DFT results

Crystal  Symmetry  Theory  Result
W2VSi2C5  #156  PBEsol+DMFT  electronic heat capacity coefficient γ 7.91 mJ/(mol K²)
Mg2NiS3O  #38  PBEsol+DMFT  electronic heat capacity coefficient γ 3.080 mJ/(mol K²)
VPd2Au  #63  r²SCAN  energy above hull 0.0 meV/atom; cohesive energy 4.32 eV/atom; states at Fermi level 0.69 per eV per atom; unenhanced Sommerfeld coefficient 6.48 mJ/(mol K²); density 12.49 g/cm³; formation energy with spin-orbit coupling -0.259 eV/atom
HfNb3CN3  #156  PBEsol+DMFT  electronic heat capacity coefficient γ 10.096 mJ/(mol K²)